Calculated properties

Crystal	Symmetry	Case	Theory	Remark	Result
rhombohedral ScInSe2	R3m, No. 160	Se-on-In antisite	HSE06 hybrid DFT	-	transition level above valence band (0/-1) 0.00 eV; transition level below conduction band (0/-1) 0.40 eV
orthorhombic Al4SnO7	Pmn21, No. 31	vanadium-for-Al substitution, Wyckoff site 4b, x = 0.24, y = 0.67, z = 0.01	HSE06 hybrid DFT	-	transition level above valence band (-1/-2) 4.36 eV; transition level below conduction band (-1/-2) 0.31 eV
orthorhombic Ag2BiO3	Pnn2, No. 34	Cl-for-O substitution, Wyckoff site 4c, atomic coordinates 0.11, 0.71, 0.51	r2SCAN with HSE06 band edges	further charges may be stable	transition level above valence band (+1/-1) 0.77 eV; transition level below conduction band (+1/-1) 0.82 eV
HfZrO4	Pc	vacancy of Hf next to interstitial H, an ordered alloy	HSE06 hybrid DFT	v_Hf–H_i(-5) may not be converged	transition level above valence band (-3/-5) 5.05 eV; transition level below conduction band (-3/-5) 0.54 eV